Calculated properties

formula & space group & theory & net magnetization [T] & spin polarisation at the Fermi level [%] \\
\hline
Co5NiS8 & F-43m & DFT (r2SCAN) & 0.057 & 97 \\